Calculations on the point defect V(N) in monoclinic C4H6N8S2 (P21/c, monoclinic) (site 4e at 0.07 0.72 0.49) with r²SCAN+rVV10 with HSE06 band edges (remark: further charges may be stable) yield a relaxation energy for hole capture in charge state -1 of 0.98 eV, a ⟨ħω⟩ (h⁺ capture, initial q = -1) of 67 meV and an emission FWHM at 300 K for hole capture in charge state -1 of 0.65 eV.